the Ca-Rh compound Ca$_{3}$Rh (P6$_{3}$/m) was studied in r2SCAN, where its DOS at the Fermi level equals 0.41 per eV per atom.
La6Mg23Bi (Fm-3m) was studied in r2SCAN, where its DOS at the Fermi level equals 0.61 per eV per atom.
La2MgCoAl (P4/mmm) was studied in r2SCAN, where its DOS at the Fermi level equals 0.86 per eV per atom.
Within r2SCAN, titanium manganese arsenide (TiMnAs$_{2}$) (P$\bar{3}$m1) is found to have a DOS at the Fermi level of 0.43 per eV per atom.